Formula  Space group  Theory  Remark  Result
Fe6PtPd  Cm  PBEsol  another spin order may be lower  net magnetic moment 16.45 μB per formula unit
MnRuSi  P-62m  r2SCAN  -  magnetic moment per formula unit 4.04 μB